Task: estimate the r2SCAN result for Hf2ZrTiSi4 (space group Pm).
Answer: average distance between Hf and its 7 nearest neighbours 2.731 angstrom